DFT results

InSn2Br5 (space group No. 140) by r²SCAN+rVV10 -> mean electron effective mass 0.46 m_e
LiIn(IO3)4 (space group No. 2) by r²SCAN+rVV10 -> mean electron effective mass 1.30 m_e
Cd4Se2STe (space group P1), P1 order with 80% unlike pairs by r2SCAN -> mean electron effective mass 0.11 m_e
RbTl5Cl6 (space group No. 12) by r²SCAN+rVV10 -> mean electron effective mass 0.48 m_e